crystal & space group & theory & result \\
\hline
AlMn$_{3}$Ta$_{2}$ & P6$_{3}$/mmc & r²SCAN & ω$_{p}$ 1.87 eV; root-mean-square Fermi velocity 2.05 ×10⁵ m/s; ρλ 30.3 ×10⁻¹⁶ Ω m²; minimum plasma energy ħω_p 1.60 eV; maximum Drude plasma frequency 1.99 eV; ρλ product along the best axis 26.2 ×10⁻¹⁶ Ω m² \\
B$_{2}$Ir$_{3}$La & P6/mmm & r²SCAN & ω$_{p}$ 3.94 eV; root-mean-square Fermi velocity 5.21 ×10⁵ m/s; ρλ 17.5 ×10⁻¹⁶ Ω m²; minimum plasma energy ħω_p 3.46 eV; maximum Drude plasma frequency 4.75 eV; ρλ product along the best axis 11.6 ×10⁻¹⁶ Ω m² \\
NaTl$_{2}$ & I4/mmm & r²SCAN & ω$_{p}$ 5.63 eV; root-mean-square Fermi velocity 9.77 ×10⁵ m/s; ρλ 16.5 ×10⁻¹⁶ Ω m²; minimum plasma energy ħω_p 5.06 eV; maximum Drude plasma frequency 5.90 eV; ρλ product along the best axis 15.3 ×10⁻¹⁶ Ω m² \\
Ag$_{3}$Ba$_{2}$O$_{6}$Sr & P4/mmm & r²SCAN & ω$_{p}$ 2.68 eV; root-mean-square Fermi velocity 3.25 ×10⁵ m/s; ρλ 34.6 ×10⁻¹⁶ Ω m²; minimum plasma energy ħω_p 0.57 eV; maximum Drude plasma frequency 3.26 eV; ρλ product along the best axis 23.5 ×10⁻¹⁶ Ω m² \\
Hf$_{2}$MgRh$_{4}$Zr & R$\bar{3}$m & r²SCAN & ω$_{p}$ 4.78 eV; root-mean-square Fermi velocity 4.47 ×10⁵ m/s; ρλ 10.3 ×10⁻¹⁶ Ω m²; minimum plasma energy ħω_p 4.67 eV; maximum Drude plasma frequency 4.83 eV; ρλ product along the best axis 10.3 ×10⁻¹⁶ Ω m² \\
Cu$_{2}$InTh & P6$_{3}$/mmc & r²SCAN & ω$_{p}$ 3.43 eV; root-mean-square Fermi velocity 3.86 ×10⁵ m/s; ρλ 18.2 ×10⁻¹⁶ Ω m²; minimum plasma energy ħω_p 3.38 eV; maximum Drude plasma frequency 3.52 eV; ρλ product along the best axis 15.9 ×10⁻¹⁶ Ω m² \\
MnCu5Zn6 & Immm & r²SCAN & ω$_{p}$ 6.86 eV; root-mean-square Fermi velocity 8.87 ×10⁵ m/s; ρλ 10.4 ×10⁻¹⁶ Ω m²; minimum plasma energy ħω_p 6.48 eV; maximum Drude plasma frequency 7.23 eV; ρλ product along the best axis 9.45 ×10⁻¹⁶ Ω m² \\
Al$_{2}$Ba$_{3}$Pd$_{4}$ & C2/m & r²SCAN & ω$_{p}$ 3.10 eV; root-mean-square Fermi velocity 4.28 ×10⁵ m/s; ρλ 23.9 ×10⁻¹⁶ Ω m²; minimum plasma energy ħω_p 2.03 eV; maximum Drude plasma frequency 3.95 eV; ρλ product along the best axis 16.6 ×10⁻¹⁶ Ω m² \\
Co$_{2}$In$_{2}$La$_{7}$ & Cmmm & r²SCAN & ω$_{p}$ 2.34 eV; root-mean-square Fermi velocity 2.51 ×10⁵ m/s; ρλ 25.2 ×10⁻¹⁶ Ω m²; minimum plasma energy ħω_p 2.07 eV; maximum Drude plasma frequency 2.72 eV; ρλ product along the best axis 19.5 ×10⁻¹⁶ Ω m² \\
Ir$_{3}$La$_{4}$ & R$\bar{3}$m & r²SCAN & ω$_{p}$ 3.33 eV; root-mean-square Fermi velocity 5.22 ×10⁵ m/s; ρλ 24.9 ×10⁻¹⁶ Ω m²; minimum plasma energy ħω_p 2.96 eV; maximum Drude plasma frequency 3.50 eV; ρλ product along the best axis 22.6 ×10⁻¹⁶ Ω m² \\
CrNi$_{9}$Si$_{2}$ & P4/mmm & r²SCAN & ω$_{p}$ 2.24 eV; root-mean-square Fermi velocity 1.81 ×10⁵ m/s; ρλ 20.6 ×10⁻¹⁶ Ω m²; minimum plasma energy ħω_p 1.92 eV; maximum Drude plasma frequency 2.38 eV; ρλ product along the best axis 18.3 ×10⁻¹⁶ Ω m² \\
YNiRhSn & F-43m & r²SCAN & ω$_{p}$ 3.15 eV; root-mean-square Fermi velocity 3.68 ×10⁵ m/s; ρλ 20.0 ×10⁻¹⁶ Ω m² \\
GaGePt$_{2}$Y & P4/nmm & r²SCAN & ω$_{p}$ 4.26 eV; root-mean-square Fermi velocity 5.34 ×10⁵ m/s; ρλ 15.5 ×10⁻¹⁶ Ω m²; minimum plasma energy ħω_p 1.77 eV; maximum Drude plasma frequency 5.07 eV; ρλ product along the best axis 11.0 ×10⁻¹⁶ Ω m² \\
Ta2Pd9Ga & P4/mmm & r²SCAN & ω$_{p}$ 2.52 eV; root-mean-square Fermi velocity 2.46 ×10⁵ m/s; ρλ 22.2 ×10⁻¹⁶ Ω m²; minimum plasma energy ħω_p 1.96 eV; maximum Drude plasma frequency 2.76 eV; ρλ product along the best axis 18.1 ×10⁻¹⁶ Ω m² \\
Au$_{2}$PtZn$_{4}$ & Cmmm & r²SCAN & ω$_{p}$ 6.52 eV; root-mean-square Fermi velocity 9.52 ×10⁵ m/s; ρλ 11.6 ×10⁻¹⁶ Ω m²; minimum plasma energy ħω_p 6.32 eV; maximum Drude plasma frequency 6.83 eV; ρλ product along the best axis 10.9 ×10⁻¹⁶ Ω m² \\
Au$_{3}$Ga$_{4}$InLa$_{2}$ & P$\bar{4}$m2 & r²SCAN & ω$_{p}$ 4.73 eV; root-mean-square Fermi velocity 7.12 ×10⁵ m/s; ρλ 16.4 ×10⁻¹⁶ Ω m²; minimum plasma energy ħω_p 3.35 eV; maximum Drude plasma frequency 5.28 eV; ρλ product along the best axis 13.2 ×10⁻¹⁶ Ω m² \\